First-principles data

Compound	Symmetry	Theory	Result
AuCoZr3	C2/m, No. 12	r²SCAN	PDOS(EF) of zirconium 4d orbitals per eV per atom of Zr 1.08; PDOS(EF) of cobalt 3d orbitals per eV per atom of Co 0.65; PDOS(EF) of gold 5d orbitals per eV per atom of Au 0.13
Co5CuTe8	F-43m, No. 216	r²SCAN	PDOS(EF) of copper 3d orbitals per eV per atom of Cu 0.075; PDOS(EF) of cobalt 3d orbitals per eV per atom of Co 0.26; PDOS(EF) of tellurium 5s orbitals per eV per atom of Te 0.004; PDOS(EF) of tellurium 5p orbitals per eV per atom of Te 0.23
Ag2Pt3	Cm, No. 8	r²SCAN	PDOS(EF) of platinum 5d orbitals per eV per atom of Pt 1.19; PDOS(EF) of silver 4d orbitals per eV per atom of Ag 0.10
Mg4Sc	I4/m, No. 87	r²SCAN	PDOS(EF) of scandium 3d orbitals per eV per atom of Sc 1.65